| formula | symmetry | method | Pt 5d partial density of states at the Fermi level per eV per Pt atom | Ti 3d partial density of states at the Fermi level per eV per Ti atom | Ga 4s partial density of states at the Fermi level per eV per Ga atom | Ga 4p partial density of states at the Fermi level per eV per Ga atom |
|---|---|---|---|---|---|---|
| Pt2TiGa | Pmmn, No. 59 | r2SCAN meta-GGA | 0.31 | 1.26 | 0.043 | 0.33 |